crystal & space group & theory & remark & result \\
\hline
Sc2Ni4P3 & P-62m & r2SCAN & - & elastic constant (C11) 300 GPa; elastic constant (C12) 117 GPa; elastic constant (C13) 109 GPa; elastic constant (C33) 282 GPa; elastic constant (C44) 86.3 GPa \\
Pd$_{8}$Ge$_{2}$As & C2/m & r2SCAN & - & elastic constant (C11) 193 GPa; elastic constant (C12) 131 GPa; elastic constant (C13) 131 GPa; elastic constant (C22) 231 GPa; elastic constant (C23) 160 GPa; elastic constant (C33) 201 GPa \\
Sn$_{2}$Na$_{6}$S$_{7}$ & C2/c & r2SCAN & - & elastic constant (C44) 13.5 GPa; elastic constant (C55) 15.2 GPa; elastic constant (C66) 7.1 GPa; elastic constant (C15) -3.6 GPa; elastic constant (C25) -2.3 GPa; elastic constant (C35) 1.1 GPa \\
ScAgCaS$_{3}$ & P2$_{1}$/m & r2SCAN & - & elastic constant (C11) 96.8 GPa; elastic constant (C12) 31.5 GPa; elastic constant (C13) 47.7 GPa; elastic constant (C22) 134 GPa; elastic constant (C23) 45.6 GPa; elastic constant (C33) 80.9 GPa \\
Y4CuTe3 & Cmmm & r²SCAN+rVV10 & - & elastic constant (C11) 103 GPa; elastic constant (C12) 25.9 GPa; elastic constant (C13) 66.2 GPa; elastic constant (C22) 139 GPa; elastic constant (C23) 18.6 GPa; elastic constant (C33) 108 GPa \\
InNb$_{2}$Hf & P4/mmm & r2SCAN & elastically unstable & elastic constant (C11) 148 GPa; elastic constant (C12) 192 GPa; elastic constant (C13) 91.5 GPa; elastic constant (C33) 231 GPa; elastic constant (C44) 66.0 GPa; elastic constant (C66) 118 GPa \\
Sc$_{2}$CaSiN$_{4}$ & Cmcm & r2SCAN & - & elastic constant (C11) 392 GPa; elastic constant (C12) 69.9 GPa; elastic constant (C13) 77.1 GPa; elastic constant (C22) 361 GPa; elastic constant (C23) 78.8 GPa; elastic constant (C33) 363 GPa \\
InMgCuTe$_{3}$ & Cm & r²SCAN+rVV10 & - & elastic constant (C11) 78.2 GPa; elastic constant (C12) 27.1 GPa; elastic constant (C13) 33.9 GPa; elastic constant (C22) 75.7 GPa; elastic constant (C23) 36.1 GPa; elastic constant (C33) 69.2 GPa \\
FeZr6Br14 & Cmce & r²SCAN+rVV10 & - & elastic constant (C44) 22.0 GPa; elastic constant (C55) 19.8 GPa; elastic constant (C66) 11.7 GPa \\
Cu$_{2}$PtTi & P2$_{1}$/m & r2SCAN & - & elastic constant (C11) 289 GPa; elastic constant (C12) 112 GPa; elastic constant (C13) 133 GPa; elastic constant (C22) 285 GPa; elastic constant (C23) 111 GPa; elastic constant (C33) 286 GPa \\
NH$_{4}$LiBeF$_{4}$ & Pna2$_{1}$ & r2SCAN & - & elastic constant (C11) 54.4 GPa; elastic constant (C12) 23.6 GPa; elastic constant (C13) 32.1 GPa; elastic constant (C22) 49.7 GPa; elastic constant (C23) 29.1 GPa; elastic constant (C33) 55.7 GPa \\
V$_{2}$NbO$_{7}$ & Pa-3 & r²SCAN+U & - & elastic constant (C11) 148 GPa; elastic constant (C12) 54.5 GPa; elastic constant (C44) 27.0 GPa \\
Na2ZnSi3O8 & P21 & r2SCAN & - & elastic constant (C46) -10.8 GPa \\
CuGeSbO$_{5}$ & C2/c & r2SCAN & - & elastic constant (C11) 190 GPa; elastic constant (C12) 107 GPa; elastic constant (C13) 85.5 GPa; elastic constant (C22) 211 GPa; elastic constant (C23) 79.0 GPa; elastic constant (C33) 228 GPa \\
bismuth disulfide & C2/m & r²SCAN+rVV10 & - & elastic constant (C46) 0.8 GPa \\
TaNbCAs & P63mc & r2SCAN & - & elastic constant (C11) 361 GPa; elastic constant (C12) 124 GPa; elastic constant (C13) 165 GPa; elastic constant (C33) 391 GPa; elastic constant (C44) 177 GPa \\
SnNi$_{4}$Mn & C2/m & r2SCAN & - & elastic constant (C44) 104 GPa; elastic constant (C55) 62.9 GPa; elastic constant (C66) 105 GPa; elastic constant (C15) 29.2 GPa; elastic constant (C25) -1.1 GPa; elastic constant (C35) -16.0 GPa \\
Ti$_{19}$O$_{30}$ & P1 & r²SCAN+U & - & elastic constant (C44) 79.0 GPa; elastic constant (C55) 74.6 GPa; elastic constant (C66) 63.0 GPa; elastic constant (C14) 5.8 GPa; elastic constant (C15) 2.2 GPa; elastic constant (C16) 8.9 GPa \\
Fe$_{2}$MnLa$_{2}$ & C2/m & r2SCAN & - & elastic constant (C44) 29.8 GPa; elastic constant (C55) 20.2 GPa; elastic constant (C66) 18.2 GPa; elastic constant (C15) 2.6 GPa; elastic constant (C25) -3.0 GPa; elastic constant (C35) 8.3 GPa \\
W$_{3}$Ca$_{2}$O$_{8}$ & Cm & r²SCAN+U & - & elastic constant (C11) 220 GPa; elastic constant (C12) 73.2 GPa; elastic constant (C13) 104 GPa; elastic constant (C22) 265 GPa; elastic constant (C23) 104 GPa; elastic constant (C33) 299 GPa \\
Zn$_{2}$Au$_{3}$Sr$_{2}$ & Cmcm & r2SCAN & - & elastic constant (C44) 13.8 GPa; elastic constant (C55) 40.5 GPa; elastic constant (C66) 11.6 GPa \\
Ga$_{4}$Zn$_{3}$CuLa$_{2}$ & P-4m2 & r2SCAN & - & elastic constant (C11) 146 GPa; elastic constant (C12) 36.7 GPa; elastic constant (C13) 62.8 GPa; elastic constant (C33) 127 GPa; elastic constant (C44) 55.8 GPa; elastic constant (C66) 44.7 GPa \\
CuPdNi$_{2}$N & P4/mmm & r2SCAN & - & elastic constant (C11) 339 GPa; elastic constant (C12) 156 GPa; elastic constant (C13) 149 GPa; elastic constant (C33) 298 GPa; elastic constant (C44) 58.6 GPa; elastic constant (C66) 66.2 GPa \\
phosphorus(III) chloride & Pnma & r²SCAN+rVV10 & - & elastic constant (C44) 5.4 GPa; elastic constant (C55) 3.0 GPa; elastic constant (C66) 5.1 GPa \\